First-principles data

formula, space group, theory, cell volume V [Å³], number of atoms in the cell
CrMnO4, Cmmm, SevenNet-0 (machine-learned potential), 118.9, 12